Calculated properties

Q: What does TASK give for Hf2Sn3S4Se6 (P3m1) (+0.75% biaxial strain in the (0001) plane)?
A: The computed minimum vertical band gap is 1.850 eV.